Simulation summary

When NpRh2Ge2 [I4/mmm] is calculated with DFT (r2SCAN), the reflectance (450 nm) is 46 %, the reflectance (550 nm) is 45 %, the reflectance (633 nm) is 49 % and the reflectance (650 nm) is 49 %.

We ran DFT (r2SCAN) on LiEr3Hg2 [Cmmm] (remark: 4f levels left out) and found that its calculated band gap with spin-orbit coupling is 0.00 eV.